{"compound": "Y6MgSi2S14", "space_group": "P3", "method": "r²SCAN", "bulk modulus B_0 [GPa]": 72}
{"compound": "NaPrO2", "space_group": "I41/amd", "system": "interstitial O, in the growth that favours it most", "method": "r2SCAN with HSE06 band edges", "defect formation energy of the +2 charge state for E_F at the valence band edge [eV]": 1.43, "defect formation energy of the +1 charge state for E_F at the valence band edge [eV]": 1.60, "defect formation energy of the 0 charge state for E_F at the valence band edge [eV]": 1.32, "defect formation energy of the -1 charge state for E_F at the valence band edge [eV]": 4.22, "defect formation energy of the -2 charge state for E_F at the valence band edge [eV]": 6.60}
{"compound": "BaTeS2", "space_group": "Imm2", "method": "r2SCAN and r2SCAN+rVV10", "ε_inf": 5.73, "ionic permittivity": 3.28, "n": 2.39, "birefringence Δn": 0.300, "sub-bandgap reflectance": 0.169, "α_e [Å³ per formula unit]": 17.8}
{"compound": "Na2HoTmSe4 (sodium holmium thulium selenide)", "space_group": "#10", "method": "r2SCAN+rVV10", "nearest-neighbour bond length d(Tm–Se) [angstrom]": 2.82, "nearest-neighbour bond length d(Ho–Se) [angstrom]": 2.84, "nearest-neighbour bond length d(Na–Se) [angstrom]": 2.98}
{"compound": "SnSSe", "space_group": "Pmc21", "method": "r2SCAN+D3(BJ)", "average volume per atom [A^3/atom]": 24.7}
{"compound": "Ca-La-Mg-Au compound CaLaMg2Au4", "space_group": "#123", "method": "r²SCAN", "N(E_F) with SOC [per eV per atom]": 0.50}
{"compound": "Cs2Mo3O12Se", "space_group": "#173", "system": "T/K = 600", "method": "r²SCAN", "a-axis lattice thermal conductivity of a single 100 nm grain [W/(m K)]": 0.98, "lattice thermal conductivity κ_L of an individual 100 nm crystallite along the b axis [W/(m K)]": 0.98, "lattice thermal conductivity along the c axis within a single 100 nm grain [W/(m K)]": 0.46}
{"compound": "F4MnSb", "space_group": "#141", "method": "r2SCAN+U", "remark": "without LO-TO splitting", "maximum zone-center phonon frequency (no LO-TO splitting) [1/cm]": 437}
{"compound": "stannite Ag2CdGeSe4", "system": "conduction electrons", "method": "r2SCAN+SOC", "remark": "The undoped crystal's own electrons and holes change the coefficient by 10 μV/K or more up to 10¹⁸ per cm³ at 600 K and up to 10¹⁹ at 900 K, and the second set's often at heavier doping and lower temperature too. Those values hang on the gap, and on giving electrons and holes the same relaxation time. r2SCAN usually makes a gap too narrow. HSE06 gives these bands a gap of 0.81 eV", "thermoelectric power at 300 K and a carrier density of 1e+18 cm⁻³ [μV K⁻¹]": -162, "thermoelectric power at 300 K and a carrier density of 1e+19 cm⁻³ [μV K⁻¹]": -56}
{"compound": "CoThCl6 (cobalt thorium chloride)", "space_group": "#14", "method": "r2SCAN+U+rVV10", "ΔH_f [eV/atom]": -1.92}
{"compound": "Zn-In-Ga compound ZnInGa5", "space_group": "#123", "method": "r²SCAN", "ε_2 at 0.5 eV excluding the intraband (Drude) term": 171, "ε_2 at 0.75 eV excluding the intraband (Drude) term": 105, "ε_2 at 1 eV excluding the intraband (Drude) term": 93, "ε_2 at 1.25 eV excluding the intraband (Drude) term": 70, "ε_2 at 1.5 eV excluding the intraband (Drude) term": 53, "ε_2 at 2 eV excluding the intraband (Drude) term": 24}
{"compound": "C4H7K3O12P2", "space_group": "#2", "method": "r2SCAN+rVV10", "bulk modulus B_0 [GPa]": 21}
{"compound": "PSb3Sn2Zn2", "space_group": "#5", "method": "r2SCAN+rVV10 and r2SCAN", "second-order elastic constant C11 [GPa]": 94.4, "second-order elastic constant C12 [GPa]": 41.2, "second-order elastic constant C13 [GPa]": 30.2, "second-order elastic constant C22 [GPa]": 82.4, "second-order elastic constant C23 [GPa]": 42.6, "second-order elastic constant C33 [GPa]": 93.7}
{"compound": "Bi2S2Te", "space_group": "#12", "method": "rVV10", "remark": "doubtful: it relaxed to a cell whose proportions differ from the given one's by over 8%", "elastic constant C13 [GPa]": 24.27, "elastic constant C33 [GPa]": 42.41, "elastic constant C44 [GPa]": 24.30, "ν_H": 0.267}
{"compound": "C4O3Zr8", "space_group": "#12", "system": "(20-1) facet", "method": "r²SCAN", "surface energy γ [J m⁻²]": 1.69}
{"compound": "Sr-Au-Bi compound SrAu8Bi3", "space_group": "#156", "method": "r²SCAN", "mean atoms-in-molecules (AIM) basin volume for Sr [Å3]": 17.7, "mean atoms-in-molecules (AIM) basin volume for Au [Å3]": 21.3, "mean atoms-in-molecules (AIM) basin volume for Bi [Å3]": 25.5}
{"compound": "h-MgO", "space_group": "#194", "method": "HSE", "ε_inf": 2.75, "n": 1.66, "birefringence Δn": 0.008, "sub-bandgap reflectance": 0.061, "α_e [Å³ per formula unit]": 1.94, "lab value": "MgO (Fm-3m): refractive index = 1.7 (at 2200 nm, 298 K); MgO (NaCl type, Fm-3m): electronic permittivity = 3"}
{"compound": "Zr-Au-Al compound ZrAuAl", "space_group": "#189", "method": "r²SCAN", "dip position in the reflection spectrum [nm]": 550, "minimum reflectance of the dip [%]": 50}
{"compound": "Ba2VSe3F2", "space_group": "Pnma", "method": "r²SCAN", "N_v at 300 K [per cm³]": 6e+20, "ΔE to next VB (same spin) [eV]": 0.00, "energy spacing ΔE between the α- and β-spin valence-band tops [eV]": 0.84}
{"compound": "SrCa2O3 (strontium calcium oxide)", "space_group": "#164", "system": "T/K = 600", "method": "r²SCAN", "lattice thermal conductivity along the a axis [W/(m K)]": 4.5, "lattice contribution to the b-axis thermal conductivity [W/(m K)]": 4.5, "phonon thermal conductivity parallel to c [W/(m K)]": 4.0}
{"compound": "CaMnP2O7", "space_group": "P-1", "method": "r2SCAN+U", "second-order elastic constant C45 [GPa]": 10.2, "second-order elastic constant C46 [GPa]": 0.8, "second-order elastic constant C56 [GPa]": -1.3}
{"compound": "Ca-Zn-Ga-Al compound Ca2Zn3Ga4Al", "space_group": "#115", "method": "r²SCAN", "shear modulus μ [GPa]": 43.1, "modulus of elasticity [GPa]": 107, "Poisson's ratio": 0.24, "density ρ [g/cm³]": 5.13, "inverse volume compressibility [GPa]": 66.8, "universal anisotropy index A^U": 0.11}
{"compound": "Ba2BiSbSr2Te", "space_group": "#19", "method": "AMSET (on r2SCAN's bands)", "μ_e in the photovoltaic cell [cm2/V·s]": 5.9, "μ_p in the cell [cm2/V·s]": 38.9}
{"compound": "FK2O2Rh", "space_group": "#164", "method": "HSE06+BSE", "energy of the first bright exciton [eV]": 2.845}